First-principles data

According to DFT (r2SCAN), CsAlTe2 (C2/c) has a unit cell volume of 674.8 Å³ and a number of atoms in the cell of 16.

At the LAK level, Li2Mg3Si2 (R3m) shows a unit cell volume (hexagonal axes) of 378.6 Å³, a number of formula units Z of 3 and a volume per atom of 18.03 Å³.

According to N12, Ba2CuAgSb2 (P-6m2) has a unit cell volume (Z = 1) of 176.7 Å³.

According to DFT (r2SCAN), YScCS (P-3m1) has a unit cell volume (8 atoms) of 138.1 Å³ and a volume per atom of 17.26 Å³.

At the WC level, In2Ga4PBi5 (P3m1) shows a unit cell volume of 384.9 Å³ and a number of formula units Z of 1.

According to DFT (r2SCAN), Zr3CoZn (Cmcm) has a unit cell volume of 375.2 Å³ and a number of formula units Z of 4.

According to DFT (r2SCAN), Hf7N8 (P-1) has a unit cell volume (15 atoms) of 182.4 Å³.

At the r2SCAN+rVV10 level, Sr3TaF11 (Fmmm) shows a unit cell volume of 1668 Å³ and a number of formula units Z of 8.

According to PET-OMat-S (machine-learned potential), CoPSe (P213) has a unit cell volume of 175.0 Å³, a number of atoms in the cell of 12 and a volume per atom of 14.58 Å³.

At the DFT (r2SCAN) level, PdAs (P63/mmc) shows a unit cell volume (4 atoms) of 69.68 Å³ and a volume per atom of 17.42 Å³.

According to r2SCAN+U+rVV10, K4AgCuSiF12 (I41md) has a unit cell volume (76 atoms) of 1142 Å³ and a volume per atom of 15.02 Å³.

According to DFT (r2SCAN), Nd4Ni7In8 (Cmmm) has a unit cell volume of 1516 Å³ and a number of atoms in the cell of 76.

According to DFT (PBEsol), Ga3AlN4 (R3m) has a unit cell volume (hexagonal axes) of 267.7 Å³ and a number of formula units Z of 3.

At the HISS level, SrAuSi (P63/mmc) shows a unit cell volume of 147.7 Å³, a number of atoms in the cell of 6 and a volume per atom of 24.62 Å³.

According to DFT (PBE), TmIrNiAs2 (P4/nmm) has a unit cell volume of 172.0 Å³, a number of atoms in the cell of 10 and a volume per atom of 17.20 Å³.

According to DFT (r2SCAN), Rb2Cd2W3O12 (R3) has a unit cell volume (hexagonal axes, Z = 3) of 1044 Å³.

According to MACE-MPA-0 (machine-learned potential), B8 MgTe has a unit cell volume (Z = 2) of 106.4 Å³.

According to DFT (r2SCAN), ordered In0.125Ga0.875P (R3m) has a unit cell volume (hexagonal axes) of 1004 Å³ and a number of atoms in the cell of 48.

According to SevenNet-l3i5 (machine-learned potential), Ba3Si2 (P43212) has a unit cell volume (20 atoms) of 685.3 Å³ and a volume per atom of 34.27 Å³.

According to DFT (r2SCAN), Ge3Mo4N3 (P63/mcm) has a unit cell volume of 531.6 Å³, a number of formula units Z of 4 and a volume per atom of 13.29 Å³.

According to DFT (LDA), alpha-NaVO3 (C2/c) has a unit cell volume of 522.0 Å³ and a number of atoms in the cell of 40.

At the PET-OMAD-S (machine-learned potential) level, Hf4CN3 (Pmmm) shows a unit cell volume of 92.63 Å³, a number of atoms in the cell of 8 and a volume per atom of 11.58 Å³.

According to DFT (PBEsol), PbSi7C3Ge5 (R3m) has a unit cell volume (hexagonal axes, Z = 3) of 860.1 Å³.

At the DFT (r2SCAN) level, Sn2Pb3Se2Te3 (Imm2) shows a unit cell volume of 635.6 Å³ and a number of formula units Z of 2.